Calculated properties

Cs1 O6 Se2 Y1 (Pa3̄)
functional: DFT (r2SCAN)
unit cell volume: 694.8 Å³
number of atoms in the cell: 40

Ca3 Co2 O5 (Pmn2₁)
functional: r2SCAN+U
cell volume: 1043 Å³
number of formula units Z: 8

NaTaWN4 (P21)
functional: DFT (r2SCAN)
cell volume V: 406.3 Å³
number of atoms in the cell: 28

Ag1 Al1 Ni1 Ti3 (I4/mmm)
functional: DFT (PBEsol)
cell volume V: 360.9 Å³
number of atoms in the cell: 24

Ta2In3 (P4/m)
functional: BLYP
volume of the unit cell (10 atoms): 217.5 Å³

lithium hexafluorohafnate (P3̄1m)
functional: DFT (r2SCAN)
unit cell volume: 96.20 Å³
number of formula units Z: 1

Bi2 O5 Pb2 (C2/m)
functional: r2SCAN+rVV10
cell volume V: 327.8 Å³
number of formula units Z: 2

N4 Nb1 Ti2 V1 (Pmmm)
functional: DFT (PBEsol)
conventional cell volume (Z = 1): 75.36 Å³

H1 Pa1 Te1 (P6̄m2)
functional: DFT (r2SCAN)
cell volume V: 61.89 Å³
number of atoms in the cell: 3
volume per atom: 20.63 Å³

N2 Zr3 (C2/m)
functional: DFT (r2SCAN)
unit cell volume: 292.6 Å³
number of formula units Z: 4

C2 Hf1 Nb3 P2 (P3m1)
functional: DFT (PBEsol)
volume of the unit cell: 109.0 Å³
number of formula units Z: 1

Cu2 Mn3 O24 P6 V1 (P1)
functional: r2SCAN+U
conventional cell volume: 425.5 Å³
number of formula units Z: 1

Ba3 Li1 Mg1 (Cmcm)
functional: DFT (PBEsol)
unit cell volume: 876.4 Å³
number of formula units Z: 4
volume per atom: 43.82 Å³

Ge5 N8 Zr1 (R3̄m)
functional: DFT (r2SCAN)
unit cell volume (hexagonal axes, Z = 3): 448.1 Å³

BaSrSI2 (P1)
functional: rVV10
cell volume V (Z = 3): 594.7 Å³

Al1 C2 Sb1 Sc4 (P6̄m2)
functional: DFT (r2SCAN)
conventional cell volume (Z = 1): 142.7 Å³
volume per atom: 17.83 Å³